Simulation summary

With r2SCAN+rVV10, we obtain for K4Se8Sn3 (Ccce) an occupied Se 4p band centre relative to the VBM of -1.55 eV.
Calculations on B6CrH16 (P-1) with r2SCAN+rVV10 yield a mean Bader atomic volume of chromium of 11.9 Å3, a mean Bader atomic volume of boron of 4.5 Å3 and a mean Bader atomic volume of hydrogen of 9.1 Å3.
With SevenNet-0 (machine-learned potential), we obtain for N3WY (R3c) a volume of 12.9 Å^3/atom.
Calculations on Ti4ON (Fdd2) (spin-orbit: if heavy) with anisotropic Eliashberg theory in r2SCAN yield an anisotropic Migdal–Eliashberg critical temperature T_c (r²SCAN, SOC-corrected where applicable) of 0.7 K.
Calculations on O4RuSb (P21/c) (temperature: 600 K) with DFT-r2SCAN yield a median phonon MFP for thermal transport of 43 nm, a median velocity of the phonons responsible for heat conduction of 3.9 km/s and a τ_median of heat-conducting phonons of 9.9 ps.
Calculations on the GePd8(100) surface (I4/mmm) (top layer a half layer of Pd2Ge, then 3 Pd) with DFT-r2SCAN yield a vacuum work function of 4.87 eV.
Calculations on Bi2Yb (Cmcm) with r2SCAN+rVV10 yield a plasma energy ħω_p of 4.30 eV, a v_F,rms of 6.24 ×10⁵ m/s, a λ × ρ_0 of 18.7 ×10⁻¹⁶ Ω m², a smallest intraband plasma frequency of 1.89 eV, a largest principal value of ω_p of 5.34 eV and a product of resistivity and electron mean free path along the most favourable axis of 12.2 ×10⁻¹⁶ Ω m².
Calculations on Ga2PdSrZn (I-4m2) with DFT-PBEsol yield a bulk elastic modulus of 70 GPa.
Calculations on Al2Li3O4 (P-3m1) with DFT-r2SCAN yield a shear modulus G of 48 GPa and an elastic modulus (E) of 126 GPa.
With DFT-r2SCAN, we obtain for the (011) surface of TlPbRu2O7 (Imma) a surface formation energy of 0.93 J/m2.
With DFT-r2SCAN, we obtain for AgCa2O8Rh3 (R3m) a formation enthalpy of -1.51 eV atom⁻¹.
Calculations on BiSb2Sn4 (R-3m) with r2SCAN+rVV10 yield an elastic constant C11 of 86.9 GPa, an elastic constant C12 of 25.9 GPa, an elastic constant C13 of 34.4 GPa, an elastic constant C33 of 70.4 GPa, an elastic constant C44 of 37.7 GPa and an elastic constant C14 of 14.1 GPa.